Computed values

With r²SCAN, we obtain for LaThH₄ (P4/mmm, no. 123) a unit cell volume of 86.04 Å³ and a number of formula units Z of 1.
With r²SCAN, we obtain for Pb₇TeO₁₃ (R3m, no. 160) a conventional cell volume (hexagonal axes) of 970.2 Å³ and a number of formula units Z of 3.
With TM, we obtain for ScZrN₂ (P4/mmm, no. 123) a cell volume (4 atoms) of 46.82 Å³ and a volume per atom of 11.70 Å³.
Calculations on tetragonal cesium lead tribromide with MACE-MPA-0 (machine-learned potential) yield a unit cell volume of 422.8 Å³ and a number of formula units Z of 2.
With PET-OMat-S (machine-learned potential), we obtain for half-Heusler TaFeSb (F-43m, no. 216) a volume of the unit cell (12 atoms) of 210.9 Å³ and a volume per atom of 17.58 Å³.
With GGA-PBEsol, we obtain for HfCo5 (Cmmm) a cell volume V of 140.9 Å³, a number of formula units Z of 2 and a volume per atom of 11.74 Å³.
With PET-MAD-S 1.6 (machine-learned potential), we obtain for ZrNbGe2 (Immm) a unit cell volume (8 atoms) of 144.0 Å³.
With r²SCAN+rVV10, we obtain for AgMgGaSe₃ (I-42d, no. 122) a unit cell volume of 1197 Å³ and a number of formula units Z of 8.
With HSE, we obtain for SrY2Te4 (Cmcm) a volume of the conventional unit cell (28 atoms) of 964.5 Å³.
Calculations on NaYTe₂ (R-3m, no. 166) with r²SCAN+rVV10 yield a unit-cell volume (hexagonal axes) of 373.2 Å³, a number of formula units Z of 3 and a volume per atom of 31.10 Å³.
Calculations on HfZrO4 (P21) with AM05 yield a cell volume of 133.6 Å³ and a number of atoms in the cell of 12.
Calculations on beta-LiAl (Fd-3m) with r²SCAN yield a volume of the conventional unit cell of 255.2 Å³ and a number of atoms in the cell of 16.